WRuAl (P-62m, No. 189) by PET-OMat-S (machine-learned potential) -> unit cell volume 134.4 Å³, number of atoms in the cell 9
BaCu3O4 (Cmmm) by GGA-PBEsol -> unit-cell volume 235.6 Å³, number of formula units Z 2
ZrHfCN (Cm, No. 8) by GGA-PBE -> volume of the unit cell (16 atoms) 197.7 Å³
Pd4Pt2Si3 (Amm2, No. 38) by SevenNet-l3i5 (machine-learned potential) -> cell volume 263.7 Å³, number of atoms in the cell 18